DFT results

r²SCAN+rVV10 gives BiBa$_{3}$O$_{5}$ (Pmn2$_{1}$) a unit-cell volume (Z = 4) of 672.1 Å³ and a volume per atom of 18.67 Å³.
GFN1-xTB (tight binding) gives ordered GaP$_{0.5}$As$_{0.5}$ (P4/mmm) a unit-cell volume of 75.78 Å³ and a number of atoms in the cell of 4.
r2SCAN predicts that Pb$_{2}$InLi (P2/m) has a unit-cell volume (4 atoms) of 107.3 Å³ and a volume per atom of 26.83 Å³.
r²SCAN+rVV10 gives Ga3B2Sb5 (R3m) a unit-cell volume (hexagonal axes, Z = 3) of 723.0 Å³.
r2SCAN predicts that Zn$_{3}$Zr$_{2}$Li (R$\bar{3}$m) has a unit-cell volume (hexagonal axes, Z = 3) of 301.7 Å³.
r²SCANh predicts that Ta$_{4}$ScBi$_{8}$Y$_{3}$O$_{28}$ (P2/m) has a unit-cell volume (Z = 1) of 627.4 Å³.
r2SCAN gives Hf2NiAl3 (R-3m) a unit-cell volume (hexagonal axes, Z = 3) of 290.0 Å³ and a volume per atom of 16.11 Å³.
r2SCAN gives Zn$_{5}$Au$_{4}$Sr$_{2}$ (Fmmm) a unit-cell volume of 909.9 Å³, a number of atoms in the cell of 44 and a volume per atom of 20.68 Å³.
rVV10 gives Sn$_{2}$TaZrSe$_{8}$ (P2/m) a unit-cell volume (12 atoms) of 318.1 Å³.
r²SCAN+rVV10 gives PaScRa$_{2}$O$_{6}$ (Fm$\bar{3}$m) a unit-cell volume of 638.0 Å³, a number of formula units Z of 4 and a volume per atom of 15.95 Å³.
r2SCAN predicts that rock-salt InAs (Fm-3m) has a unit-cell volume (8 atoms) of 183.7 Å³.
PBEsol predicts that W$_{3}$Mo$_{5}$Al (Imm2) has a unit-cell volume (18 atoms) of 275.6 Å³.
r2SCAN gives CuReHf$_{2}$ (Fm$\bar{3}$m) a unit-cell volume of 274.4 Å³ and a number of atoms in the cell of 16.
r²SCAN+rVV10 predicts that lead squarate (C2/m) has a unit-cell volume of 232.4 Å³, a number of atoms in the cell of 18 and a volume per atom of 12.91 Å³.
PBE gives AlNi$_{6}$Mn (P4/mmm) a unit-cell volume (8 atoms) of 90.57 Å³.
PET-OMATPES (a learned potential that was trained on r²SCAN), at its own relaxed structure and not DFT's predicts that Fe2CoGa (F-43m) has a unit-cell volume of 187.5 Å³ and a number of formula units Z of 4.
PBEsol gives TlCdZnAgS$_{4}$ (Aem2) a unit-cell volume (32 atoms) of 745.4 Å³.
SevenNet-0 (machine-learned potential) predicts that Al$_{5}$NiLa$_{3}$ (P$\bar{6}$2m) has a unit-cell volume (Z = 1) of 203.9 Å³.
PET-OMAD-S (machine-learned potential) gives cobalt monoboride (Pnma) a unit-cell volume of 60.08 Å³ and a number of formula units Z of 4.
r2SCAN predicts that RhCoZnO$_{4}$ (Imma) has a unit-cell volume (28 atoms) of 285.3 Å³.
PBE predicts that lonsdaleite germanium has a unit-cell volume of 95.80 Å³ and a number of atoms in the cell of 4.
r²SCAN+rVV10 predicts that Ru$_{2}$CuKO$_{6}$ (C2/m) has a unit-cell volume of 287.8 Å³ and a number of formula units Z of 2.
SevenNet-l3i5 (machine-learned potential) gives barium orthogermanate (Fddd) a unit-cell volume of 1078 Å³ and a number of atoms in the cell of 56.
revPBE gives zircon-type lutetium phosphate a unit-cell volume of 290.9 Å³, a number of atoms in the cell of 24 and a volume per atom of 12.12 Å³.